Crystal	Symmetry	Theory	Heat of formation [eV/atom]
SrCu2GeSe4	Ama2	r2SCAN+rVV10	-0.8
Ta4Nb3V	P4/mmm	PET-OMat-S (machine-learned potential)	0.0